First-principles data

Compound & Space group & lab value & Method & Mean linear thermal expansion coefficient at room temperature from r2SCAN [ppm/°C] & Mean linear CTE (300–1000 K, r2SCAN) [ppm/°C] & r2SCAN-calculated mean Grüneisen constant at room temperature & Constant-volume thermal pressure coefficient at room temperature from the r2SCAN functional [MPa/K] \\
\hline
orthorhombic lanthanum fluoride & Pnma & LaF3 (hexagonal, P-3c1): linear thermal expansion coefficient 17 10⁻⁶/K & r2SCAN, quasi-harmonic to first order & 9.2 & 10.3 & 1.02 & 2.62 \\
Hf3AlB8 & P6/mmm & - & r2SCAN, quasi-harmonic to first order & 6.3 & 8.14 & 1.53 & 4.26 \\
orthorhombic GdNiAl$_2$ & Cmcm & - & r2SCAN, quasi-harmonic to first order & 9.42 & 9.9 & 1.17 & 2.48 \\
A15 V$_3$Co & - & - & r2SCAN, quasi-harmonic to first order & 6.7 & 7.4 & 1.46 & 4.51 \\